1. Ca3Mn5O24Sr5Ti3 (P1): r2SCAN+U elastic constant C45 -0.6 GPa, elastic constant C46 -3.8 GPa, elastic constant C56 -0.7 GPa